DFT results

Calculations on CrCo4Ga3 (P4/mmm) with r2SCAN meta-GGA yield a field gradient Vzz (Cr) of -1.78 ×10²¹ V/m², a field gradient's asymmetry (Cr) of 0.00, a quadrupole coupling size (Cr) of 6.44 MHz and a highest NQR line (Cr) of 3.22 MHz.